Computed values

Mn2Pd4GaSb (R-3m) was studied in r²SCAN, where its absolute value of the nuclear quadrupole coupling constant of gallium equals 4.60 MHz, its highest-frequency Ga NQR line equals 2.30 MHz, its antimony electric field gradient (Vzz) equals 2.38 ×10²¹ V/m², its EFG asymmetry parameter η at the Sb site equals 0.00, its absolute value of the nuclear quadrupole coupling constant of antimony equals 31.2 MHz and its highest-frequency Sb NQR line equals 9.36 MHz.
Cd4GeSiO8 (P2/m) was studied in MGGAC, where its calculated electronic band gap equals 1.71 eV.
Electrons as charge carriers in Ba3Si6O12N2 (P-3) was studied in HSE06 + spin-orbit coupling, where its thermopower S with 1e+18 carriers/cm³ at 300 K equals -400 μV/K, its thermopower S with 1e+19 carriers/cm³ at 300 K equals -210 μV/K and its thermopower S with 1e+20 carriers/cm³ at 300 K equals -67 μV/K.
Within r²SCAN, Au7Zn3 (C2/m) is found to have a partial DOS of Au 5d states at EF per eV and Au atom of 0.080 and a partial DOS of Zn 3d states at EF per eV and Zn atom of 0.005.
Hole carriers in Rb2U2O7 (P21/c) was studied in r2SCAN + spin-orbit coupling, where its thermopower S with 1e+18 carriers/cm³ at 600 K equals 721 μV/K, its thermopower S with 1e+19 carriers/cm³ at 600 K equals 523 μV/K, its thermopower S with 1e+20 carriers/cm³ at 600 K equals 326 μV/K and its thermopower S with 1e+21 carriers/cm³ at 600 K equals 138 μV/K.
Within r²SCAN, La6Ir2Pt (P-31m) is found to have a lanthanum electric field gradient (Vzz) of -8.68 ×10²¹ V/m², an EFG asymmetry parameter η at the La site of 0.84, an absolute value of the nuclear quadrupole coupling constant of lanthanum of 43.2 MHz and a highest-frequency La NQR line of 8.57 MHz.
Within r2SCAN+rVV10, Ba2ErInS5 (Cmc21) (remark: 4f levels left out) is found to have a hull distance of 5 meV atom⁻¹ and a density ρ of 5.03 g/cc.
Within r2SCAN+rVV10, C10H9Cl2N3Zn (P-1) is found to have an electron effective mass along an axis tilted 11 degrees from [10−1] of 3.6 m₀, an electron eff. mass (27° off the (100) normal) of 17 m₀ and an electron effective mass me* (6° off the b-axis) of 33 m₀.